First-principles data

* GaAl$_5$PAs$_5$ in P3m1, No. 156: DFT (PBEsol) unit cell volume 268.7 Å³, number of formula units Z 1, volume per atom 22.39 Å³
* TaNbSiTe$_4$ in P2$_1$/c, No. 14: r2SCAN+rVV10 unit cell volume 728.8 Å³, number of atoms in the cell 28, volume per atom 26.03 Å³
* InAlO2 in P63/mmc: MS0 unit cell volume (8 atoms) 93.73 Å³, volume per atom 11.72 Å³
* Sr$_2$AlOsO$_6$ in Fm$\bar{3}$m, No. 225: r2SCAN meta-GGA unit cell volume 460.0 Å³, number of atoms in the cell 40, volume per atom 11.50 Å³
* double perovskite Ba$_2$LuSbO$_6$: r2SCAN meta-GGA unit cell volume (40 atoms) 585.2 Å³, volume per atom 14.63 Å³
* Cd$_5$OTe$_4$ in I$\bar{4}$m2, No. 119: r2SCAN+D3(BJ) unit cell volume (Z = 2) 589.8 Å³
* LaRhH6 in R-3m: r2SCAN+rVV10 unit cell volume (hexagonal axes) 219.1 Å³, number of atoms in the cell 24
* C$_{14}$H$_{15}$AlBCl$_4$NO$_2$ in P$\bar{1}$, No. 2: r2SCAN+rVV10 unit cell volume 864.1 Å³, number of formula units Z 2
* W$_3$Al in Pm$\bar{3}$n, No. 223: PET-OMAD-S (machine-learned potential) unit cell volume 121.7 Å³, number of formula units Z 2
* α-tungsten carbide: PET-MAD-S 1.6 (machine-learned potential) unit cell volume (2 atoms) 21.07 Å³
* C2CuN2Se2 in C2/m: rVV10 unit cell volume 254.6 Å³, number of atoms in the cell 14
* SrInAlGe$_2$ in P3m1, No. 156: HSE06 hybrid DFT unit cell volume 125.6 Å³, number of formula units Z 1
* Ca$_{12}$Au$_6$Al in Im$\bar{3}$, No. 204: r2SCAN meta-GGA unit cell volume 1125 Å³, number of formula units Z 2
* Ti$_4$Pt$_5$Zn in P4/mmm, No. 123: r2SCAN meta-GGA unit cell volume 151.2 Å³, number of atoms in the cell 10
* InBi in P4/mmm: r2SCAN meta-GGA unit cell volume 59.73 Å³, number of atoms in the cell 2
* Li$_2$RhGa in F$\bar{4}$3m, No. 216: r2SCAN meta-GGA unit cell volume 210.4 Å³, number of atoms in the cell 16
* In$_3$GaS$_4$Te$_2$ in P1, No. 1: PET-OMat-S (machine-learned potential) unit cell volume (10 atoms) 311.1 Å³
* Ag2SrCsTe4 in I4mm, no. 107: r2SCAN+rVV10 unit cell volume (Z = 2) 508.6 Å³
* Sb2TaVO8 in Cm: r2SCAN meta-GGA unit cell volume 313.3 Å³, number of formula units Z 2
* LaV3O9 in P21/m: r2SCAN meta-GGA unit cell volume (Z = 2) 345.5 Å³
* V$_2$CoNi$_3$ in C2, No. 5: MACE-MPA-0 (machine-learned potential) unit cell volume (12 atoms) 137.9 Å³
* KPt$_2$As$_2$ in C2/m, No. 12: r2SCAN+rVV10 unit cell volume (Z = 2) 226.1 Å³
* Bi2PoTe2 in R-3m: r2SCAN+D4 unit cell volume (hexagonal axes, 15 atoms) 542.4 Å³
* calcite-type zinc carbonate: r2SCAN meta-GGA unit cell volume (hexagonal axes, 30 atoms) 280.2 Å³